Computed values

crystal, space group, functional, electronic heat capacity coefficient γ [mJ/(mol K²)]
B2 RhGa, Pm-3m, PBEsol+DMFT, 1.632